We ran r2SCAN+rVV10 on melt-quenched amorphous AsTeSe₃ (remark: a learned potential made the glass; this method failed its lab check; its conductivities tend to be low) and found that its vibrational thermal conductivity at 600 K in the Allen–Feldman model is 0.144 W/(m·K). When Hf3 Nb3 Pt2 (Pmm2) is calculated with vdW-DF2, the mean atomic volume is 20 Å³/atom. We ran DFT-LDA on neutral v_Ti (8-fold site) in Mo2 Ni1 Ti3 (P4/mmm) (24-atom cell, from the pure elements) (remark: doubtful: it includes the strain energy of another functional's geometry) and found that its ΔEf is 4.4 eV. When neutral Bᵢ in Au1 B1 Pd3 Y1 (P3̄1m) (36-atom cell, from the pure elements) is calculated with BEEF-vdW (remark: doubtful: it includes the strain energy of another functional's geometry), the ΔEf is 2.2 eV. When Nb8PdSi2Sb4 (I-42m) is calculated with r2SCAN meta-GGA, the incompressibility is 159 GPa. When (H₃O)₂SnCl₆·8H₂O (P2₁/c) is calculated with r2SCAN+rVV10, the electric field gradient Vzz at Sn is -2.57 ×10²¹ V/m² and the ηQ(Sn) is 0.25. We ran DFT (PBEsol) on the Ru1 Si2 Sr1(100) surface (P2₁/m) (9.0 Å film) and found that its work function Φ is 2.5 eV. We ran r2SCAN+rVV10 on C₂₄H₃₀N₄NiO₂ (P1̄) and found that its average Bader charge of N is -0.86 e, its average Bader charge of H is 0.04 e, its average Bader charge of Ni is 1.01 e, its average Bader charge of C is 0.15 e and its average Bader charge of O is -1.17 e. When Al_Zn in Ca1 Ge1 Zn1 (P6₃/mmc) (1 in 8) is calculated with vdW-DF3-opt1, the density of states N(E) averaged over approximately EF ± 0.4 eV is 0.319 states/eV per atom. When MgAg6Al5 (Cmmm) is calculated with r2SCAN meta-GGA, the C44 is 15.6 GPa, the C55 is 16.7 GPa and the C66 is 23.1 GPa. When Mg2CoNi2Zn5 (P4/mbm) is calculated with r2SCAN meta-GGA, the magnetic moment per atom is 0.0 μB per atom. When the Ca1 F6 Sr2(101) surface (I4/mmm) is calculated with r2SCAN+rVV10, the surface energy γ is 0.7 J/m².